Calculated properties

Q: What does DFT (r2SCAN) give for La2VZnN (No. 123)?
A: The energy above hull is 30 meV/atom, the cohesive energy is 4.52 eV/atom, the states at Fermi level is 0.51 per eV per atom, the unenhanced Sommerfeld coefficient is 6.00 mJ/(mol K²) and the density is 6.24 g/cm³.

Task: estimate the DFT (r2SCAN) result for Fe2MoSi (No. 123).
Answer: energy above hull 198 meV/atom, cohesive energy 4.97 eV/atom, states at Fermi level 0.25 per eV per atom, unenhanced Sommerfeld coefficient 2.32 mJ/(mol K²) and density 7.86 g/cm³

Task: estimate the DFT (r2SCAN) result for ordered CaPtAs0.5P0.5 (No. 26).
Answer: energy above hull 0.0 meV/atom, cohesive energy 4.88 eV/atom, states at Fermi level 0.08 per eV per atom, unenhanced Sommerfeld coefficient 0.54 mJ/(mol K²), density 7.76 g/cm³ and formation energy with spin-orbit coupling -1.233 eV/atom

Task: estimate the DFT (r2SCAN) result for Ti6FeCo (Amm2).
Answer: energy above hull 90 meV/atom, cohesive energy 4.76 eV/atom, states at Fermi level 0.98 per eV per atom, unenhanced Sommerfeld coefficient 18.48 mJ/(mol K²) and density 5.37 g/cm³

Task: estimate the r2SCAN+rVV10 result for ordered Sn3AsSe1.5S0.5 (No. 12).
Answer: energy above hull 66 meV/atom, cohesive energy 3.47 eV/atom, states at Fermi level 0.39 per eV per atom, unenhanced Sommerfeld coefficient 5.46 mJ/(mol K²), density 6.25 g/cm³ and formation energy with spin-orbit coupling -0.283 eV/atom

Q: What does DFT (r2SCAN) give for Mg3NbFe8 (No. 160)?
A: The energy above hull is 106 meV/atom, the cohesive energy is 3.98 eV/atom, the states at Fermi level is 0.65 per eV per atom, the unenhanced Sommerfeld coefficient is 18.5 mJ/(mol K²) and the density is 6.05 g/cm³.

Q: What does DFT (r2SCAN) give for TaMoIr2 (No. 139)?
A: The energy above hull is 55 meV/atom, the cohesive energy is 7.45 eV/atom, the states at Fermi level is 0.69 per eV per atom, the unenhanced Sommerfeld coefficient is 6.56 mJ/(mol K²), the density is 17.98 g/cm³ and the formation energy with spin-orbit coupling is -0.495 eV/atom.

Q: What does DFT (r2SCAN) give for MoMn3B4 (No. 6)?
A: The energy above hull is 24 meV/atom, the cohesive energy is 5.47 eV/atom, the states at Fermi level is 0.24 per eV per atom, the unenhanced Sommerfeld coefficient is 4.56 mJ/(mol K²) and the density is 6.97 g/cm³.

Task: estimate the DFT (r2SCAN) result for V2RhIr (No. 38).
Answer: energy above hull 0.0 meV/atom, cohesive energy 6.01 eV/atom, states at Fermi level 0.39 per eV per atom, unenhanced Sommerfeld coefficient 3.72 mJ/(mol K²), density 12.2 g/cm³ and formation energy with spin-orbit coupling -0.531 eV/atom

Q: What does DFT (r2SCAN) give for ScMo2 (No. 227)?
A: The energy above hull is 22 meV/atom, the cohesive energy is 5.07 eV/atom, the states at Fermi level is 1.01 per eV per atom, the unenhanced Sommerfeld coefficient is 7.14 mJ/(mol K²) and the density is 7.24 g/cm³.

Q: What does r2SCAN+rVV10 give for La4IrPtI2 (No. 10)?
A: The energy above hull is 0.0 meV/atom, the cohesive energy is 5.49 eV/atom, the states at Fermi level is 0.60 per eV per atom, the unenhanced Sommerfeld coefficient is 11.36 mJ/(mol K²), the density is 7.74 g/cm³ and the formation energy with spin-orbit coupling is -1.276 eV/atom.

Task: estimate the DFT (r2SCAN) result for MgPd2Ga2 (P4/mbm).
Answer: energy above hull 45 meV/atom, cohesive energy 3.69 eV/atom, states at Fermi level 0.23 per eV per atom, unenhanced Sommerfeld coefficient 2.70 mJ/(mol K²) and density 7.99 g/cm³